| compound | space group | theory | result |
|---|---|---|---|
| orthorhombic CaCd3O4 | No. 47 | r2SCAN meta-GGA | conventional cell volume (Z = 1) 105.4 Å³ |
| trigonal AuGaTe2 | No. 156 | PET-OMat-S (machine-learned potential) | volume of the unit cell (4 atoms) 127.6 Å³ |
| tetragonal PbSbO2Br | No. 107 | MACE-MPA-0 (machine-learned potential) | cell volume (Z = 2) 206.7 Å³; volume per atom 20.67 Å³ |
| cubic Fe2MnSi | No. 216 | r2SCAN meta-GGA | unit cell volume 189.3 Å³; number of formula units Z 4 |
| orthorhombic Li2AgRhF8 | No. 65 | r2SCAN meta-GGA | unit-cell volume 284.6 Å³; number of atoms in the cell 24; volume per atom 11.86 Å³ |
| hexagonal Rb2Pt3Se4 | No. 191 | HSEsol | cell volume (9 atoms) 475.2 Å³ |
| trigonal Mg2HfPt3 | No. 164 | r²SCAN+D3(BJ)-ATM | cell volume V 197.8 Å³; number of formula units Z 2 |
| tetragonal FePt2Ni | No. 123 | MACE-MPA-0 (machine-learned potential) | cell volume (Z = 1) 55.34 Å³ |
| trigonal In3Sn2 | No. 164 | HSE06 hybrid DFT | unit cell volume 145.4 Å³; number of formula units Z 1 |
| PaRuAs2 | P4/nmm | r2SCAN meta-GGA | unit cell volume (8 atoms) 152.5 Å³; volume per atom 19.06 Å³ |
| NaAgF3 | Pm-3m | SevenNet-0 (machine-learned potential) | cell volume V (5 atoms) 82.07 Å³; volume per atom 16.41 Å³ |
| rhombohedral SrHf(BO3)2 | No. 148 | r2SCAN meta-GGA | unit cell volume (hexagonal axes, 30 atoms) 363.6 Å³; volume per atom 12.12 Å³ |
| Na2NCl | P-6m2 | DFT (PBEsol) | cell volume (8 atoms) 149.9 Å³ |
| trigonal GaInAsSb | No. 156 | DFT-LDA | unit cell volume 110.5 Å³; number of atoms in the cell 4 |
| PtBiS | P213 | DFT (PBEsol) | unit cell volume (Z = 4) 248.8 Å³; volume per atom 20.73 Å³ |
| D8₈ Mn5Si3 | - | BLYP | unit cell volume 206.9 Å³; number of formula units Z 2 |